Calculated properties

Compound	Space group	System	Method	Remark	Result
Nb2SnF11	Ibam, orthorhombic	-	DFT-r2SCAN	-	plasma frequency 0.37 eV; rms band velocity at the Fermi level 1.03 ×10⁵ m/s; ρ·λ 415 ×10⁻¹⁶ Ω m²; plasma frequency along the direction where it is lowest 0.11 eV; maximum plasma energy ħω_p 0.56 eV; ρ0λ along the best axis 191 ×10⁻¹⁶ Ω m²
Hg3P8	P-3m1, trigonal	-	DFT-HSE06	-	calculated band-gap energy 1.33 eV
ordered InSe0.75S0.25	R3m, rhombohedral	(0001) in-plane biaxial strain of +2%, no out-of-plane cell relaxation	DD-r²SCANH	-	calculated band-gap energy 1.27 eV
lithium magnesium phosphate (LiMgPO4)	Pnma, orthorhombic	-	HSE06+D3	-	formation enthalpy -2.74 eV per atom
W2B3	Cmcm, orthorhombic	lattice parameters set to Cr2B3 values	DFT-PBEsol	-	Debye temperature from elastic wave velocities 746.9 K
MoSb14O24	P1, triclinic	(-111) facet	DFT-r2SCAN	-	surface energy σ 0.14 J m-2
RuAl(110)/Ag2O3(010) interface	-	-	r²SCAN+rVV10	-	minimum interfacial distance 1.71 Å; interfacial dipole -1.34 eV
Tl13Na3K8	R-3m, rhombohedral	-	WC	-	DOS near EF (about ±0.4 eV) 0.451 states/eV per atom
ErW(CN)8·4H2O	P4/nmm, tetragonal	-	r²SCAN+rVV10 shifted to the HSE06 gap	4f levels left out	calculated absorption onset energy minus bandgap 0.01 eV; photon energy at which the direct absorption coefficient reaches 10 μm⁻¹ 2.02 eV; maximum theoretical PV efficiency for a 0.5-micrometer-thick absorber (direct absorption only) 4.4 %
indium sulfide (In2S3)	I4_1/amd, tetragonal	point defect Mg_In, 8e site, x = 0, y = 0.25, z = 0.2, in the growth limit that most favours the defect	r²SCAN with HSE06 band edges	-	midgap formation energy 0.62 eV
LaCrO3	R-3c	at 600 K	r²SCAN+U	-	frequency at 50% cumulative lattice thermal conductivity 177 cm^-1; frequency at 90% cumulative lattice thermal conductivity 404 cm^-1
LaCaSi2	Cmcm, orthorhombic	(001) facet, 16.4 Å thick	BLYP	-	DOS near EF (about ±0.2 eV) 0.542 states/eV per atom